Formula, Space group, Method, Result
Ti2VAl2, Amm2, r²SCAN, cell volume V (Z = 2) 153.8 Å³; volume per atom 15.38 Å³
NaYPuBr6, P-31c, r2SCAN+rVV10, unit cell volume 588.2 Å³; number of formula units Z 2
AgCuO, Cmme, PBE+D3, volume of the unit cell (12 atoms) 188.0 Å³
ordered Pt2Ge1.5Si1.5, P-6m2, PET-MAD-S 1.6 (machine-learned potential), conventional cell volume 168.8 Å³; number of atoms in the cell 10; volume per atom 16.88 Å³
KCaSb, P63/mmc, r²SCAN, unit cell volume (6 atoms) 192.0 Å³; volume per atom 32.00 Å³
ScYN2, C2/m, PET-OMat-S (machine-learned potential), volume of the unit cell 210.8 Å³; number of formula units Z 4
Ba3La4O9, R-3, MACE-MPA-0 (machine-learned potential), unit cell volume (hexagonal axes) 970.4 Å³; number of formula units Z 3
Na3LiBr4, Pm-3m, GGA-PBEsol, cell volume V 198.0 Å³; number of formula units Z 1; volume per atom 24.75 Å³
Ca6ThO8, Fm-3m, HSE, volume of the unit cell 930.6 Å³; number of atoms in the cell 60; volume per atom 15.51 Å³
L12 TiPd3, -, r²SCAN, unit cell volume 59.19 Å³; number of formula units Z 1
HfZr2GeO8, Cm, r²SCAN, conventional cell volume (24 atoms) 318.5 Å³
Nb5MoPt4, P4/mmm, vdW-DF3-opt2, volume of the unit cell 166.4 Å³; number of atoms in the cell 10
SC16 GaAs, Pa-3, GFN1-xTB (tight binding), unit cell volume (16 atoms) 353.5 Å³
PtZnSn8, C222, r²SCAN, cell volume V (20 atoms) 494.8 Å³
CaBe2Ge2-type SrPd2Sb2, -, GGA-PBEsol, cell volume 228.3 Å³; number of atoms in the cell 10
CsPuHBr6, P1, r2SCAN+rVV10, unit cell volume (9 atoms) 323.5 Å³
MgCd2ZnSSe3, Pm, r2SCAN+SOC, cell volume 205.5 Å³; number of formula units Z 1
ZnSe (zinc selenide), R3m, Stillinger-Weber (force field), "unit cell volume (hexagonal axes, 24 atoms) 546.6 Å³; volume per atom 22.77 Å³"
P2S3, Pnma, r2SCAN+D3(BJ), unit-cell volume 406.9 Å³; number of formula units Z 4
CdHgS2, Cm, HSE, conventional cell volume 411.6 Å³; number of formula units Z 4
CuTi3S6, R3m, r²SCAN, "volume of the conventional unit cell (hexagonal axes, 120 atoms) 2238 Å³"
MgPbSe2, R3m, GGA-PBEsol, unit cell volume (hexagonal axes) 292.1 Å³; number of formula units Z 3
PtHg2, P4/mmm, r²SCAN, conventional cell volume (3 atoms) 66.99 Å³; volume per atom 22.33 Å³
Ca4SeTe3, Cmmm, r²SCAN, cell volume 493.7 Å³; number of formula units Z 2
V4AuSnC2, P-6m2, GGA-PBEsol, cell volume 100.7 Å³; number of formula units Z 1
Ti2CoRuGe2, Pmc21, r2SCAN+rVV10, unit cell volume (Z = 2) 171.3 Å³
Y4MgV3O12, P-1, r2SCAN+U, unit cell volume 223.8 Å³; number of formula units Z 1
Cr2Te2BrCl, Pmm2, r2SCAN+rVV10, unit-cell volume 152.6 Å³; number of atoms in the cell 6; volume per atom 25.44 Å³
Nb3N5, Cmcm, MACE-MPA-0 (machine-learned potential), cell volume V 423.1 Å³; number of atoms in the cell 32; volume per atom 13.22 Å³
MgTe (magnesium telluride), Cmc21, revTPSS, cell volume (8 atoms) 272.5 Å³; volume per atom 34.06 Å³
Ag5(PO4)Te, P4/nmm, HSE, unit-cell volume 371.6 Å³; number of atoms in the cell 22
Fe2AlO4 spinel, Fd-3m, PET-OMat-S (machine-learned potential), unit cell volume 581.6 Å³; number of atoms in the cell 56